DFT results

formula; space group; method; result
Al2Si5P3; I-4m2; PBEsol, quasi-harmonic to first order, at constant pressure, with the electrons' part, if any; constant-pressure heat capacity at 300 K calculated with PBEsol 208 J/(mol K)
ZrBeSi; I41md, no. 109; r2SCAN, quasi-harmonic to first order, at constant pressure, with the electrons' part, if any; C_P (r²SCAN, T = 300 K) 58.8 J/(mol K)
LiPb2InS4; C2/m; PBEsol, harmonic, at constant volume; harmonic lattice specific heat at 298 K computed with the PBEsol functional 189.6 J/(mol K)
TaW7; Im-3m; PET-OMAD-S (machine-learned potential); "average linear thermal expansion coefficient at 300 K 5.132 ×10⁻⁶ K⁻¹; Grüneisen parameter at 300 K 1.733; heat capacity C_p at 300 K 191.92 J/(mol K); entropy at 298.15 K 271.20 J/(mol K)"